Calculated properties

r2SCAN+rVV10 run on B7O4 (P-3m1, no. 164) finished: cell volume = 199.3 Å³, number of atoms in the cell = 22, volume per atom = 9.060 Å³
DFT (LDA) run on ZnGe2SnO5 (P3m1, no. 156) finished: cell volume = 122.0 Å³, number of atoms in the cell = 9
SevenNet-0 (machine-learned potential) run on CsLiTa2O6 (P4/mmm) finished: cell volume = 133.3 Å³, number of formula units Z = 1
r2SCAN0 run on Th2S3 (Pnma) finished: cell volume (20 atoms) = 469.0 Å³
DFT-r2SCAN run on Mg2Ni9P3 (C2/c, no. 15) finished: cell volume (Z = 4) = 639.0 Å³
DFT-HSE06 run on Zn2P2O7 (P1, no. 1) finished: cell volume = 160.6 Å³, number of formula units Z = 1
optB86b-vdW run on 1T-NbS2 finished: cell volume (3 atoms) = 57.06 Å³
HSEsol run on Rb2ZnSb2Te5 (Pnma, no. 62) finished: cell volume = 1414 Å³, number of formula units Z = 4